TaMnSe5 (P21/m), ferromagnetic (010) sheets with alternating magnetization by HSE (remark: doubtful: it includes the strain energy of another functional's geometry) → E − EFM (FM-initialized reference) -9.88 meV per Mn atom